ZnHgO2 (C2/c), -4.5% biaxial strain in the (001) plane
functional: r2SCAN
longest distance from Hg to its first shell of neighbours: 2.011 Å